Calculated properties

## glassy Ta–O (28.6 at.% Ta and 71.4 at.% O), S_O
hybrid DFT (HSE06) results
remark: this method missed its lab check; a learned potential made the glass
σ of the vertical level E − E_V over sites, q = +1 → 0: 0.34 eV
σ of the vertical level E − E_V over sites, q = 0 → +1: 0.26 eV
σ of the vertical level E − E_V over sites, q = -1 → 0: 0.31 eV